{"formula": "CdI2-type ZrSe₂", "case": "hole carriers", "xc": "PBEsol on HSE06 bands + spin-orbit coupling", "energy of the highest-frequency phonon mode [meV]": 31}
{"formula": "Ni₂Si", "sg": "No. 189", "xc": "r2SCAN", "energy of the highest-frequency phonon mode [meV]": 53}
{"formula": "Ni3Ti-type ZrPd₃", "xc": "r2SCAN", "energy of the highest-frequency phonon mode [meV]": 26}
{"formula": "Mg₄Ir₇As₆", "sg": "No. 229", "xc": "r2SCAN", "energy of the highest-frequency phonon mode [meV]": 37}
{"formula": "CoNiSi₄", "sg": "No. 166", "xc": "r2SCAN", "energy of the highest-frequency phonon mode [meV]": 54}